Calculated properties

* rhombohedral InAl3BSb5 in R3m: GGA-PBEsol unit cell volume (hexagonal axes, 30 atoms) 841.9 Å³
* B3 aluminum monophosphide: PBE+D3 unit cell volume 164.0 Å³, number of atoms in the cell 8
* trigonal Nb4BPTe2 in P-3m1: PET-OMat-S (machine-learned potential) conventional cell volume (8 atoms) 146.6 Å³, volume per atom 18.32 Å³
* PtMoTe4 in P2/m: rev-vdW-DF2 cell volume 154.9 Å³, number of formula units Z 1
* orthorhombic barium calcium silicide BaCaSi4 in C2221: GGA-PBEsol volume of the conventional unit cell 552.1 Å³, number of atoms in the cell 24, volume per atom 23.01 Å³
* monoclinic aluminum bismuth selenide AlBiSe in P21/m: HSE06+D3(BJ) cell volume 164.9 Å³, number of formula units Z 2
* monoclinic Ga2S3 in Cc: GGA-PBE cell volume 460.4 Å³, number of formula units Z 4
* orthorhombic intermetallic Mn3Ga2Al in Cmmm: PET-OMat-S (machine-learned potential) unit cell volume 159.5 Å³, number of formula units Z 2
* orthorhombic yttrium metaborate in Ibam: r²SCAN volume of the unit cell (Z = 4) 391.6 Å³
* bcc beryllium: PET-OMAD-S (machine-learned potential) unit cell volume (2 atoms) 15.57 Å³
* shandite-type Ni3Sn2S2 in R-3m: GGA-PBE cell volume (hexagonal axes) 361.3 Å³, number of atoms in the cell 21
* orthorhombic potassium palladium telluride K2PdTe2 in Immm: r²SCAN cell volume V 328.1 Å³, number of formula units Z 2
* HgIn2PbBr4 in C2/m: r²SCAN+SOC volume of the conventional unit cell 530.0 Å³, number of atoms in the cell 16
* monoclinic lithium silver plutonium oxide Li2Ag3PuO6 in C2/m: r²SCAN unit-cell volume 307.9 Å³, number of atoms in the cell 24, volume per atom 12.83 Å³
* monoclinic InSbSe3 in C2/m: MACE-MPA-0+D3(BJ) (machine-learned potential) unit cell volume (Z = 4) 510.9 Å³
* orthorhombic intermetallic CeMg8Ni in Immm: r²SCAN unit cell volume (Z = 4) 913.6 Å³, volume per atom 22.84 Å³
* tetragonal intermetallic FeIr4Al5 in P4/mmm: r²SCAN cell volume 130.0 Å³, number of formula units Z 1
* tetragonal barium platinum mercury silicide BaPt8HgSi8 in P4/m: r²SCAN unit cell volume (Z = 1) 325.4 Å³
* tetragonal yttrium vanadate in I41/amd: revPBE cell volume V 333.4 Å³, number of formula units Z 4
* fluorite-type SnO2 in Fm-3m: GGA-PBE unit cell volume 136.5 Å³, number of formula units Z 4
* rhombohedral dichromium trisulfide in R-3c: r²SCAN unit-cell volume (hexagonal axes) 513.3 Å³, number of formula units Z 6, volume per atom 17.11 Å³
* YCH in C2/m: r²SCAN unit cell volume 155.9 Å³, number of atoms in the cell 12, volume per atom 12.99 Å³
* Tl3GaS4 in I422: GGA-PBEsol unit cell volume (Z = 2) 383.0 Å³
* tetragonal sodium cadmium aluminum telluride NaCd2AlTe4 in I-42m: AM05 volume of the unit cell (Z = 2) 546.5 Å³